With r2SCAN+rVV10, we obtain for SiP2 [P-42m] a conventional cell volume (21 atoms) of 382.6 Å³.
With SevenNet-l3i5 (machine-learned potential), we obtain for NbCo2Al3 [P4/mmm] a conventional cell volume (6 atoms) of 78.76 Å³ and a volume per atom of 13.13 Å³.
With PET-OMAD-S (machine-learned potential), we obtain for IrSi [F-43m] a conventional cell volume of 148.5 Å³ and a number of formula units Z of 4.
Calculations on NbS2Cl2 [C2/m] with BEEF-vdW yield a conventional cell volume of 477.4 Å³ and a number of atoms in the cell of 20.